Simulation summary

crystal  space group  case  method  mean relative phonon linewidth at room temperature (BTE, r2SCAN) [%]  relative coherence contribution to the lattice thermal conductivity at room temperature (BTE, r2SCAN) [%]
Sc2GeS  I41/amd, #141  temperature: 300  Boltzmann equation in r2SCAN  0.52  2.22